Computed values

Compound  Space group  System  Functional  Remark  Result
WMoS4  P-3m1  Fe on W's site, in the growth that favours it most  r²SCAN+rVV10 with HSE06 band edges  further charges may be stable  formation energy E_f of the defect with charge +1 for a Fermi level at the top of the valence band 2.00 eV; formation energy E_f of the defect with charge 0 for a Fermi level at the top of the valence band 2.32 eV; formation energy E_f of the defect with charge -1 for a Fermi level at the top of the valence band 2.88 eV; formation energy E_f of the defect with charge -2 for a Fermi level at the top of the valence band 4.39 eV
Sr2CaBN3  P4/mmm  missing N atom, 1a site (0, 0, 0), most favorable growth conditions for the defect  r²SCAN with HSE06 band edges  further charges may be stable  formation energy E_f of the defect with charge +3 for a Fermi level at the top of the valence band -2.34 eV; formation energy E_f of the defect with charge +2 for a Fermi level at the top of the valence band -1.98 eV; formation energy E_f of the defect with charge +1 for a Fermi level at the top of the valence band -0.66 eV; formation energy E_f of the defect with charge 0 for a Fermi level at the top of the valence band 1.03 eV
GaAs  -  Ga self-interstitial, at the chemical potential limit most favorable to the defect  r²SCAN with HSE06 band edges  further charges may be stable  formation energy E_f of the defect with charge +2 for a Fermi level at the top of the valence band 2.20 eV; formation energy E_f of the defect with charge +1 for a Fermi level at the top of the valence band 2.00 eV; formation energy E_f of the defect with charge 0 for a Fermi level at the top of the valence band 3.35 eV
Cu6SnWSe8  F-43m  F on Se's site, site 16e at 0.38 0.38 0.38, in the growth that favours it most  r²SCAN with HSE06 band edges  -  formation energy E_f of the defect with charge +1 for a Fermi level at the top of the valence band 0.51 eV; formation energy E_f of the defect with charge 0 for a Fermi level at the top of the valence band 1.54 eV; formation energy E_f of the defect with charge -1 for a Fermi level at the top of the valence band 2.61 eV
tetragonal As2O5  -  missing As atom, Wyckoff 4a, (x, y, z) = (0.1, 0.1, 0), μi fixed by the compound's decomposition products  r²SCAN with HSE06 band edges  -  formation energy E_f of the defect with charge -3 for a Fermi level at the top of the valence band 16.39 eV; formation energy E_f of the defect with charge -5 for a Fermi level at the top of the valence band 23.46 eV
calcite-type InBO3  R-3c  Si-on-B substitution, at the chemical potential limit most favorable to the defect  r²SCAN with HSE06 band edges  -  formation energy E_f of the defect with charge 0 for a Fermi level at the top of the valence band 3.22 eV; formation energy E_f of the defect with charge -1 for a Fermi level at the top of the valence band 8.04 eV
MgGa2SiN4  I-42m  Tm-on-Mg substitution, at the chemical potential limit most favorable to the defect  r²SCAN with HSE06 band edges  -  formation energy E_f of the defect with charge +1 for a Fermi level at the top of the valence band -1.49 eV; formation energy E_f of the defect with charge 0 for a Fermi level at the top of the valence band 2.66 eV
ScF3  Pm-3m  Li in an interstitial position, at the chemical potential limit most favorable to the defect  r²SCAN with HSE06 band edges  further charges may be stable  formation energy E_f of the defect with charge +1 for a Fermi level at the top of the valence band -6.66 eV; formation energy E_f of the defect with charge 0 for a Fermi level at the top of the valence band 0.14 eV
HfZrO4  P-1  Al-on-Zr substitution, at the chemical potential limit most favorable to the defect  r²SCAN with HSE06 band edges  -  formation energy E_f of the defect with charge +1 for a Fermi level at the top of the valence band 1.70 eV; formation energy E_f of the defect with charge 0 for a Fermi level at the top of the valence band 2.67 eV; formation energy E_f of the defect with charge -1 for a Fermi level at the top of the valence band 3.87 eV
LiAsSe2  Cc  As vacancy, in the growth that favours it most  r²SCAN with HSE06 band edges  -  formation energy E_f of the defect with charge -3 for a Fermi level at the top of the valence band 4.10 eV
Aurivillius-phase Bi2W2O9  Pbcn  Bi self-interstitial, at the chemical potential limit most favorable to the defect  r²SCAN with HSE06 band edges  -  formation energy E_f of the defect with charge +3 for a Fermi level at the top of the valence band -6.44 eV
La2YRhO6  P21/c  O vacancy, site 4e at 0.15 0.04 0.26, in the growth that favours it most  r²SCAN with HSE06 band edges  further charges may be stable  formation energy E_f of the defect with charge +2 for a Fermi level at the top of the valence band 0.79 eV; formation energy E_f of the defect with charge +1 for a Fermi level at the top of the valence band 1.47 eV; formation energy E_f of the defect with charge 0 for a Fermi level at the top of the valence band 2.76 eV
NaSn2(PO4)3  R-3c  interstitial O, in the growth that favours it most  r²SCAN with HSE06 band edges  further charges may be stable  formation energy E_f of the defect with charge +2 for a Fermi level at the top of the valence band 2.58 eV; formation energy E_f of the defect with charge +1 for a Fermi level at the top of the valence band 2.03 eV; formation energy E_f of the defect with charge 0 for a Fermi level at the top of the valence band 3.25 eV; formation energy E_f of the defect with charge -1 for a Fermi level at the top of the valence band 6.85 eV; formation energy E_f of the defect with charge -2 for a Fermi level at the top of the valence band 10.28 eV
Mg4TeSe3  R3m  Se on Te's site, in the growth that favours it most  r²SCAN+rVV10 with HSE06 band edges  -  formation energy E_f of the defect with charge +1 for a Fermi level at the top of the valence band 0.15 eV; formation energy E_f of the defect with charge 0 for a Fermi level at the top of the valence band -0.09 eV
HgCdO2  C2/m  missing O atom, assuming phase equilibrium with the bulk decomposition products  r²SCAN with HSE06 band edges  further charges may be stable; The perfect crystal gains by a distortion that a defect or a carrier set off in another calculation, so it is probably unstable at 0 K, and these numbers are for the undistorted form  formation energy E_f of the defect with charge +1 for a Fermi level at the top of the valence band 0.10 eV; formation energy E_f of the defect with charge 0 for a Fermi level at the top of the valence band 0.81 eV
Sr2Zr3O8  C2/m  missing Sr atom, at the chemical potential limit most favorable to the defect  r²SCAN with HSE06 band edges  -  formation energy E_f of the defect with charge +3 for a Fermi level at the top of the valence band 1.16 eV; formation energy E_f of the defect with charge +1 for a Fermi level at the top of the valence band 3.99 eV; formation energy E_f of the defect with charge 0 for a Fermi level at the top of the valence band 5.29 eV; formation energy E_f of the defect with charge -1 for a Fermi level at the top of the valence band 6.00 eV; formation energy E_f of the defect with charge -2 for a Fermi level at the top of the valence band 7.54 eV
Zn4BeS5  I-4m2  missing Zn atom, 4e (0, 0, 0.2), under optimal growth conditions for forming this defect  r²SCAN with HSE06 band edges  further charges may be stable  formation energy E_f of the defect with charge +4 for a Fermi level at the top of the valence band 2.30 eV; formation energy E_f of the defect with charge +3 for a Fermi level at the top of the valence band 1.82 eV; formation energy E_f of the defect with charge +2 for a Fermi level at the top of the valence band 1.85 eV; formation energy E_f of the defect with charge 0 for a Fermi level at the top of the valence band 2.77 eV; formation energy E_f of the defect with charge -1 for a Fermi level at the top of the valence band 3.21 eV; formation energy E_f of the defect with charge -2 for a Fermi level at the top of the valence band 4.45 eV
LaY7O12  C2/c  La self-interstitial, at the chemical potential limit most favorable to the defect  r²SCAN with HSE06 band edges  -  formation energy E_f of the defect with charge +3 for a Fermi level at the top of the valence band -8.04 eV; formation energy E_f of the defect with charge 0 for a Fermi level at the top of the valence band 5.67 eV
ErMoO4F  P21/c  Mo on Er's site, in the growth that favours it most  r²SCAN with HSE06 band edges  further charges may be stable  formation energy E_f of the defect with charge +3 for a Fermi level at the top of the valence band -5.12 eV; formation energy E_f of the defect with charge +2 for a Fermi level at the top of the valence band -3.58 eV; formation energy E_f of the defect with charge +1 for a Fermi level at the top of the valence band -1.09 eV; formation energy E_f of the defect with charge 0 for a Fermi level at the top of the valence band 1.92 eV; formation energy E_f of the defect with charge -1 for a Fermi level at the top of the valence band 6.63 eV
CaSc2S4  Pnma  missing Ca atom, at the chemical potential limit most favorable to the defect  r²SCAN with HSE06 band edges  further charges may be stable  formation energy E_f of the defect with charge +2 for a Fermi level at the top of the valence band 1.69 eV; formation energy E_f of the defect with charge 0 for a Fermi level at the top of the valence band 1.81 eV; formation energy E_f of the defect with charge -2 for a Fermi level at the top of the valence band 2.67 eV
MgZn7O8  Cm  Zn-on-Mg antisite, at the chemical potential limit most favorable to the defect  r²SCAN with HSE06 band edges  -  formation energy E_f of the defect with charge 0 for a Fermi level at the top of the valence band -0.10 eV
InAsS3  Pnma  N on S's site, site 4c at 0.32 0.25 0.2, in the growth that favours it most  r²SCAN+rVV10 with HSE06 band edges  -  formation energy E_f of the defect with charge +1 for a Fermi level at the top of the valence band 1.92 eV; formation energy E_f of the defect with charge 0 for a Fermi level at the top of the valence band 3.53 eV; formation energy E_f of the defect with charge -1 for a Fermi level at the top of the valence band 3.68 eV
2H-MoSeS  -  F-on-Se substitution, at the chemical potential limit most favorable to the defect  r²SCAN+rVV10 with HSE06 band edges  -  formation energy E_f of the defect with charge +1 for a Fermi level at the top of the valence band 0.83 eV; formation energy E_f of the defect with charge 0 for a Fermi level at the top of the valence band 1.37 eV; formation energy E_f of the defect with charge -1 for a Fermi level at the top of the valence band 2.69 eV
Ga2SbP  I-42d  interstitial P, in the growth that favours it most  r²SCAN with HSE06 band edges  -  formation energy E_f of the defect with charge +1 for a Fermi level at the top of the valence band 2.69 eV; formation energy E_f of the defect with charge 0 for a Fermi level at the top of the valence band 3.19 eV; formation energy E_f of the defect with charge -1 for a Fermi level at the top of the valence band 3.85 eV
Pa3Rh3Sb4  I-43d  Se-on-Sb substitution, at the chemical potential limit most favorable to the defect  r²SCAN with HSE06 band edges  further charges may be stable  formation energy E_f of the defect with charge +1 for a Fermi level at the top of the valence band 0.20 eV; formation energy E_f of the defect with charge 0 for a Fermi level at the top of the valence band 1.09 eV
tetragonal PdS  -  Br-on-S substitution, at the chemical potential limit most favorable to the defect  r²SCAN with HSE06 band edges  further charges may be stable  formation energy E_f of the defect with charge +1 for a Fermi level at the top of the valence band 0.13 eV; formation energy E_f of the defect with charge 0 for a Fermi level at the top of the valence band 0.96 eV
SrSn(PO4)2  C2/c  Sb-on-Sn substitution, at the chemical potential limit most favorable to the defect  r²SCAN with HSE06 band edges  -  formation energy E_f of the defect with charge +1 for a Fermi level at the top of the valence band -2.73 eV; formation energy E_f of the defect with charge -1 for a Fermi level at the top of the valence band 4.35 eV
Ca5Ge3O11  P-1  Ca self-interstitial, at the chemical potential limit most favorable to the defect  r²SCAN with HSE06 band edges  further charges may be stable  formation energy E_f of the defect with charge +2 for a Fermi level at the top of the valence band -2.45 eV; formation energy E_f of the defect with charge +1 for a Fermi level at the top of the valence band 1.81 eV; formation energy E_f of the defect with charge 0 for a Fermi level at the top of the valence band 4.85 eV
Cu2MgSiTe4  I-42m  Mg-on-Si antisite, at the chemical potential limit most favorable to the defect  r²SCAN+rVV10 with HSE06 band edges  -  formation energy E_f of the defect with charge 0 for a Fermi level at the top of the valence band 1.94 eV; formation energy E_f of the defect with charge -1 for a Fermi level at the top of the valence band 2.06 eV; formation energy E_f of the defect with charge -2 for a Fermi level at the top of the valence band 2.49 eV
KBOF2  P21/c  F on O's site, site 4e at 0.2 0.14 0.3, in the growth that favours it most  r²SCAN with HSE06 band edges  -  formation energy E_f of the defect with charge +1 for a Fermi level at the top of the valence band -3.10 eV; formation energy E_f of the defect with charge 0 for a Fermi level at the top of the valence band 2.90 eV; formation energy E_f of the defect with charge -1 for a Fermi level at the top of the valence band 8.43 eV
CuAu-I ordered InGaAs2  -  missing In atom, at the chemical potential limit most favorable to the defect  r²SCAN+rVV10 with HSE06 band edges  -  formation energy E_f of the defect with charge -1 for a Fermi level at the top of the valence band 3.10 eV; formation energy E_f of the defect with charge -2 for a Fermi level at the top of the valence band 3.37 eV; formation energy E_f of the defect with charge -3 for a Fermi level at the top of the valence band 4.12 eV
SrTiN2  P4/nmm  missing Sr atom, at the chemical potential limit most favorable to the defect  r²SCAN with HSE06 band edges  further charges may be stable  formation energy E_f of the defect with charge +1 for a Fermi level at the top of the valence band 4.93 eV; formation energy E_f of the defect with charge -2 for a Fermi level at the top of the valence band 5.63 eV